First-principles data

- BaCuF<sub>4</sub> [Cmc2<sub>1</sub>, orthorhombic]: r2SCAN meta-GGA electron band mass 7.30 m_0
- CaAuAs [P63mc]: GGA-PBEsol lowest optical-branch frequency at the BZ center (negative for an imaginary mode) 54.05 cm^-1
- Cu<sub>3</sub>Sb<sub>4</sub>Y<sub>3</sub> [I-43d, cubic]: r2SCAN+SOC (remark: The undoped crystal's own electrons and holes change the coefficient by 10 μV/K or more up to 10¹⁹ per cm³ at 600 K and up to 10²⁰ at 900 K, and the second set's often at heavier doping and lower temperature too. Those values, of which some even have their sign reversed, hang on the gap, and on giving electrons and holes the same relaxation time. r2SCAN usually makes a gap too narrow. HSE06 gives these bands a gap of 0.51 eV) intrinsic carrier conc. (T = 300 K) 2.9e+16 per cm³, intrinsic carrier conc. (T = 600 K) 2.4e+18 per cm³, intrinsic carrier conc. (T = 900 K) 1.4e+19 per cm³
- Y4ZrIn5 [P4/mmm]: r2SCAN meta-GGA average QTAIM charge of Y 1.31 e, average QTAIM charge of Zr 0.92 e, average QTAIM charge of In -1.24 e